Calculated properties

crystal, symmetry, theory, result
LiCu2Se2, #164, r2SCAN meta-GGA, "ħω_p (intraband, unscreened) 3.05 eV; minimum Drude plasma frequency over polarization directions 2.43 eV; lowest-energy plasmon 1.85 eV; extent of the optically clear region above the plasmon energy 0.10 eV; solar absorptance of an opaque sample 61 %; visible light transmittance of a 10 nm film 86 %"
MnFeRh6, P4/mmm, r2SCAN meta-GGA, volume 13.6 Å^3/atom
Ta2CoNiIr2Zn2, #115, r2SCAN meta-GGA, Fermi-level density of states g(E_F) in the presence of SOC 0.44 per eV per atom; binding energy per atom relative to free atoms (SOC included) 5.43 eV atom⁻¹
ScAl, #55, r2SCAN meta-GGA, Sc-site V_zz 0.25 ×10²¹ V/m²; (V_xx − V_yy)/V_zz at the Sc site 0.89; magnitude of the Sc quadrupole coupling constant 1.35 MHz; highest NQR transition frequency for Sc 0.265 MHz; Al-site V_zz 1.16 ×10²¹ V/m²; (V_xx − V_yy)/V_zz at the Al site 0.52